With r²SCAN, we obtain for Ag2CdSiSe2S2 (C2) a silver electric field gradient (V<sub>zz</sub>) of -5.61 ×10²¹ V/m², an EFG asymmetry parameter η at the Ag site of 0.18, a cadmium electric field gradient (V<sub>zz</sub>) of 8.59 ×10²¹ V/m², an EFG asymmetry parameter η at the Cd site of 0.03, a silicon electric field gradient (V<sub>zz</sub>) of -0.50 ×10²¹ V/m² and an EFG asymmetry parameter η at the Si site of 0.78.